DFT results

## HfTa3SiB3O16 in P-4m2
HSE06 results
mass per unit volume: 7.74 g/cm3
decomposition energy ΔEd (compound minus competing phases): 46 meV atom⁻¹

## Al₅Hf₂Ni₃ in Fm-3m
r2SCAN results
mass per unit volume: 7.52 g/cm3
cohesive energy (E_coh): 4.95 eV atom⁻¹
N(EF): 0.742 per eV per atom

## non-crystalline Te₀.₈₆Sb₀.₁₄
r2SCAN+rVV10 results
mass density ρm: 5.826 g/cm3
Young's modulus (Y): 19.543 GPa
mean coordination: 2.415
average bond length: 2.878 Å
formation energy: 0.085 eV atom⁻¹

## Bi₂C₄NaSe in P2/m
r2SCAN+rVV10 results
mass per unit volume: 5.74 g/cm3
decomposition energy ΔEd (compound minus competing phases): 91 meV atom⁻¹
cohesive energy (E_coh): 5.18 eV atom⁻¹
N(EF): 0.06 per eV per atom

## PbTiH4 in R-3m
PBEsol results
mass per unit volume: 6.771 g/cm3
average nearest-neighbour interatomic distance: 1.966 Å
length of lattice vector a: 3.229 Å
length of lattice vector c: 21.11 Å
mean Pb-site bond distance (CN = 8): 2.677 Å

## Mn2FeWO6 in R3
r2SCAN results
mass per unit volume: 6.72 g/cm3
decomposition energy ΔEd (compound minus competing phases): 79 meV atom⁻¹
cohesive energy (E_coh): 5.59 eV atom⁻¹

## BiLa₃Te₂ in Cmmm
r2SCAN+rVV10 results
mass per unit volume: 7.05 g/cm3
decomposition energy ΔEd (compound minus competing phases): 0 meV atom⁻¹
cohesive energy (E_coh): 5.05 eV atom⁻¹
N(EF): 0.52 per eV per atom

## AlCu₄Ga in Pmmm
r2SCAN results
mass per unit volume: 7.831 g/cm3
average nearest-neighbour interatomic distance: 2.534 Å
length of lattice vector a: 2.899 Å
b-axis length: 3.183 Å
length of lattice vector c: 8.063 Å
first-shell ⟨d⟩ at the Cu site: 2.623 Å

## GeNiTi in Pnma
r2SCAN results
mass per unit volume: 7.24 g/cm3
decomposition energy ΔEd (compound minus competing phases): 48 meV atom⁻¹
cohesive energy (E_coh): 5.11 eV atom⁻¹
N(EF): 0.12 per eV per atom
measured: density 7.11 g/cm³ (NiTiSi type, 293 K, X-ray density, X-ray diffraction)

## Bi₂O₃ in P6₂
r2SCAN results
mass per unit volume: 6.96 g/cm3
decomposition energy ΔEd (compound minus competing phases): 174 meV atom⁻¹
cohesive energy (E_coh): 3.73 eV atom⁻¹
measured: Bi2O3 (monoclinic, P21/c): cohesive energy 3.573 eV per atom (0 K); Bi2O3 (α, P21/c): density 9.4 g/cm³ (X-ray density)

## non-crystalline Zn₀.₇₆Ga₀.₀₉Sn₀.₀₈Al₀.₀₇O₁.₁₆
r2SCAN+rVV10 results
remark: a learned potential made the glass
mass density ρm: 5.512 g/cm3
Young's modulus (Y): 100.071 GPa
mean cationic coordination number ⟨CN⟩: 4.381
average bond length: 1.971 Å
formation energy: -1.743 eV atom⁻¹

## SrZn₅ in P6/mmm
r2SCAN results
mass per unit volume: 6.29 g/cm3
decomposition energy ΔEd (compound minus competing phases): 27 meV atom⁻¹
cohesive energy (E_coh): 1.75 eV atom⁻¹
N(EF): 0.33 per eV per atom

## Li₄O₅Se in C2/c
r2SCAN results
mass per unit volume: 3.23 g/cm3
decomposition energy ΔEd (compound minus competing phases): -22 meV atom⁻¹
cohesive energy (E_coh): 4.04 eV atom⁻¹

## amorphous Si52Al48 oxynitride with 8% N
r2SCAN+rVV10 results
remark: a learned potential made the glass
mass density ρm: 2.730 g/cm3
Young's modulus (Y): 112.924 GPa
mean cationic coordination number ⟨CN⟩: 4.173
average bond length: 1.724 Å
formation energy: -2.869 eV atom⁻¹

## stannite Cu₂HgSiTe₄
r2SCAN results
mass per unit volume: 6.42 g/cm3
decomposition energy ΔEd (compound minus competing phases): 0 meV atom⁻¹
cohesive energy (E_coh): 2.90 eV atom⁻¹
measured: density 6.5416 g/cm³ (tetragonal, calculated from X-ray cell)

## GaGd₃O₆ in Cmc2₁
r2SCAN results
mass per unit volume: 7.64 g/cm3
decomposition energy ΔEd (compound minus competing phases): -9 meV atom⁻¹
cohesive energy (E_coh): 6.54 eV atom⁻¹

## BaSn₂Sr₃Te₆ in Cm
PBEsol results
mass per unit volume: 5.457 g/cm3
average nearest-neighbour interatomic distance: 3.232 Å
length of lattice vector a: 24.22 Å
b-axis length: 4.641 Å
length of lattice vector c: 8.052 Å
interaxial angle β in the conventional cell: 109.4 °

## AlO₆SbSi in P2₁2₁2₁
r2SCAN+rVV10 results
mass per unit volume: 4.98 g/cm3
decomposition energy ΔEd (compound minus competing phases): 135 meV atom⁻¹
cohesive energy (E_coh): 5.64 eV atom⁻¹

## non-crystalline Zn₀.₄₆Al₀.₃In₀.₁₇Hf₀.₀₇O₁.₃
r2SCAN+rVV10 results
remark: a learned potential made the glass
mass density ρm: 5.445 g/cm3
Young's modulus (Y): 115.991 GPa
mean cationic coordination number ⟨CN⟩: 4.641
average bond length: 1.972 Å
formation energy: -2.331 eV atom⁻¹

## AlMo₅Ti in Fmm2
r2SCAN results
mass per unit volume: 8.443 g/cm3
average nearest-neighbour interatomic distance: 2.698 Å
length of lattice vector c: 30.73 Å
mean Al-site bond distance (CN = 8): 2.708 Å

## Al₃Gd₂ in Fdd2
r2SCAN results
mass per unit volume: 5.72 g/cm3
decomposition energy ΔEd (compound minus competing phases): 53 meV atom⁻¹
cohesive energy (E_coh): 4.24 eV atom⁻¹
N(EF): 0.58 per eV per atom

## amorphous Si88Ti12 oxide
r2SCAN+rVV10 results
remark: a learned potential made the glass; the cells have voids
dens.: 2.38 g/cm3

## non-crystalline Sn₀.₃₇Ga₀.₃₅In₀.₂₈Ox
r2SCAN+rVV10 results
remark: a learned potential made the glass
mass density ρm: 6.284 g/cm3
Young's modulus (Y): 111.552 GPa
mean cationic coordination number ⟨CN⟩: 5.386
average bond length: 2.044 Å
formation energy: -1.838 eV atom⁻¹

## As₄Ge in R-3m
r2SCAN+rVV10 results
mass per unit volume: 6.37 g/cm3
decomposition energy ΔEd (compound minus competing phases): 175 meV atom⁻¹
cohesive energy (E_coh): 3.12 eV atom⁻¹
N(EF): 0.42 per eV per atom

## Hf₃Sb in Pm-3m
r2SCAN results
mass per unit volume: 12.77 g/cm3
average nearest-neighbour interatomic distance: 3.114 Å
length of lattice vector a: 4.404 Å
mean Hf-site bond distance (CN = 12): 3.114 Å
measured: Hf3Sb (Fe3P type, I-4): density 12.37 g/cm³ (X-ray density, X-ray powder diffraction)

## MnSSe in P-3m1, 4/4 SL
r2SCAN+rVV10 results
mass per unit volume: 4.688 g/cm3
average nearest-neighbour interatomic distance: 2.403 Å
length of lattice vector a: 3.455 Å
length of lattice vector c: 22.74 Å
mean nearest-neighbour (NN) distance of sulfur for a coordination number of 3: 2.357 Å
mean nearest-neighbour (NN) distance of selenium for a coordination number of 3: 2.469 Å

## Br₁₈Cs₆InPb₅ in P1
r2SCAN+rVV10 results
mass per unit volume: 4.82 g/cm3
decomposition energy ΔEd (compound minus competing phases): 32 meV atom⁻¹
cohesive energy (E_coh): 3.10 eV atom⁻¹

## S₃Te₂ in C2
r2SCAN+rVV10 results
mass per unit volume: 4.10 g/cm3
decomposition energy ΔEd (compound minus competing phases): 70 meV atom⁻¹
cohesive energy (E_coh): 2.78 eV atom⁻¹

## TiRh4Cd2Al in P4/mmm
r2SCAN results
mass per unit volume: 9.781 g/cm3
average nearest-neighbour interatomic distance: 2.691 Å
length of lattice vector a: 4.390 Å
length of lattice vector c: 6.267 Å
mean nearest-neighbour (NN) distance of cadmium for a coordination number of 8: 2.697 Å

## Be₇Co₄Hf₃Si in Fm-3m
r2SCAN results
mass per unit volume: 8.34 g/cm3
decomposition energy ΔEd (compound minus competing phases): 49 meV atom⁻¹
cohesive energy (E_coh): 4.97 eV atom⁻¹
N(EF): 0.41 per eV per atom

## non-crystalline Ge₀.₃₄As₀.₃Te₀.₂₂Se₀.₁₄
r2SCAN+rVV10 results
remark: a learned potential made the glass
dens.: 5.09 g/cm3

## YTiTaO6 in P312
r2SCAN results
mass per unit volume: 6.14 g/cm3
cohesive energy (E_coh): 7.21 eV atom⁻¹